Computed values

We ran r²SCANh on monoclinic Lu2MgTaO5N in P21 and found that its E_form is -3.1 eV per atom.
We ran r2SCAN on triclinic MgNb4O10 in P1 (remark: without LO-TO splitting) and found that its highest phonon wavenumber at q = 0 (without LO–TO splitting) is 839 cm⁻¹.